HSE06 gives NbF5 [C2/m] (remark: it relaxed far from the starting structure) a conventional cell volume (48 atoms) of 921.6 Å³ and a volume per atom of 19.20 Å³.
r²SCAN+rVV10 predicts that cubic PbPtTe [#198] has a conventional cell volume (Z = 4) of 292.1 Å³ and a volume per atom of 24.34 Å³.
rev-vdW-DF2 gives monoclinic Ge4SSe2Te [#6] a conventional cell volume (8 atoms) of 194.2 Å³ and a volume per atom of 24.28 Å³.
r²SCAN gives CsCl-type ZrZn a conventional cell volume of 36.70 Å³ and a number of formula units Z of 1.
r²SCAN gives cubic MnNi3Te4 [#215] (remark: not the ground state) a conventional cell volume (Z = 1) of 180.6 Å³.
SevenNet-l3i5 (machine-learned potential) gives BaSrZr2O6 [Pmn21] a conventional cell volume of 297.6 Å³, a number of formula units Z of 2 and a volume per atom of 14.88 Å³.
r²SCAN gives monoclinic Ta12Au6N5 [#12] a conventional cell volume of 684.5 Å³ and a number of atoms in the cell of 46.
r²SCAN+rVV10 predicts that triclinic C14H14ClN3O [#2] has a conventional cell volume (66 atoms) of 627.0 Å³.
r²SCAN predicts that Mg3RhIn3 [C2/m] has a conventional cell volume (28 atoms) of 588.3 Å³.
HSE06 predicts that cubic MoV [#221] has a conventional cell volume (2 atoms) of 28.13 Å³.
r²SCAN gives Y3CuSnS7 [P63] a conventional cell volume (24 atoms) of 513.1 Å³.
TPSS gives sulvanite-type Cu3TaS4 [P-43m] a conventional cell volume of 169.9 Å³, a number of atoms in the cell of 8 and a volume per atom of 21.24 Å³.